DFT results

compound, space group, method, monolayer thickness excluding van der Waals radii [Å], d_interlayer (bulk) [Å], shortest interlayer contact distance d_min [Å]
GeAs, C2/m, r2SCAN+rVV10, 5.02, 6.77, 3.47